Computed values

We ran vdW-DF-C09 on indium [R-3m] and found that its volume of the conventional unit cell (hexagonal axes) is 238.5 Å³ and its number of atoms in the cell is 9.

We ran r2SCANh on ZnAsP [Pna21] and found that its volume of the conventional unit cell is 258.5 Å³, its number of formula units Z is 4 and its volume per atom is 21.54 Å³.

When indium(I) oxide [Pn-3m] is calculated with MACE-MPA-0 (machine-learned potential), the volume of the conventional unit cell (6 atoms) is 133.3 Å³.

When Zr8NbSi7O32 [I-4] is calculated with r²SCAN, the volume of the conventional unit cell is 965.8 Å³, the number of atoms in the cell is 96 and the volume per atom is 10.06 Å³.

We ran SCAN+rVV10 on TiTaNi2Si4 [Pmm2] and found that its volume of the conventional unit cell is 104.9 Å³ and its number of atoms in the cell is 8.

When KHg2InSe4 [I222] is calculated with WC, the volume of the conventional unit cell is 480.2 Å³ and the number of atoms in the cell is 16.

When ordered InP0.5Sb0.5 [R3m] is calculated with PET-MAD-S 1.6+D3(BJ) (machine-learned potential), the volume of the conventional unit cell (hexagonal axes, 24 atoms) is 710.8 Å³.

We ran r2SCAN-L on WPd2 [Immm] and found that its volume of the conventional unit cell (6 atoms) is 90.68 Å³.

We ran r²SCAN on gadolinium(III) telluride [Pnma] and found that its volume of the conventional unit cell is 626.6 Å³, its number of formula units Z is 4 and its volume per atom is 31.33 Å³.

We ran MACE-MPA-0 (machine-learned potential) on cadmium metastannate [R3c] and found that its volume of the conventional unit cell (hexagonal axes, Z = 6) is 385.3 Å³.

We ran r²SCAN on TmRu3B2 [P6/mmm] and found that its volume of the conventional unit cell is 77.28 Å³ and its number of formula units Z is 1.

When Mg3Pt4Ga [R3] is calculated with r²SCAN, the volume of the conventional unit cell (hexagonal axes) is 377.0 Å³ and the number of formula units Z is 3.

We ran HSE06+D3(BJ) on C10H8N2O2S [P-1] and found that its volume of the conventional unit cell (Z = 2) is 480.0 Å³.

We ran MACE-MPA-0 (machine-learned potential) on ordered Ge0.125Si0.875 [P-43m] and found that its volume of the conventional unit cell (8 atoms) is 166.1 Å³.

We ran PBE on Ba2BiNbO6 [P4/mmm] and found that its volume of the conventional unit cell is 162.1 Å³ and its number of atoms in the cell is 10.

We ran PBEsol on ZrCo2As2 [P-3m1] and found that its volume of the conventional unit cell (5 atoms) is 76.78 Å³.